rhombohedral C4Si in R-3m by GFN1-xTB (tight binding) → conventional cell volume (hexagonal axes, Z = 6) 230.4 Å³
hexagonal ordered W0.75Mo0.25TeSe in P-6m2 by r2SCAN+rVV10 → volume of the unit cell (12 atoms) 276.4 Å³, volume per atom 23.03 Å³
rhombohedral RbIBrF in R3m by r2SCAN+rVV10 → cell volume (hexagonal axes) 430.2 Å³, number of atoms in the cell 12
monoclinic TlBaScBr6 in P2_1 by r2SCAN → unit cell volume (18 atoms) 611.5 Å³, volume per atom 33.97 Å³
tetragonal Ni9PdSn2 in P4/mmm by MACE-MPA-0 (machine-learned potential) → unit-cell volume 151.9 Å³, number of atoms in the cell 12
trigonal Ag6TiMn2F18 in P-3m1 by PBE+U → unit cell volume (Z = 1) 413.1 Å³, volume per atom 15.30 Å³
orthorhombic TiSi in Cmcm by r2SCAN → unit cell volume (8 atoms) 118.0 Å³
tetragonal ordered PbZr0.5Ti0.5O3 in P4mm by PBEsol+U → volume of the unit cell (10 atoms) 135.3 Å³, volume per atom 13.53 Å³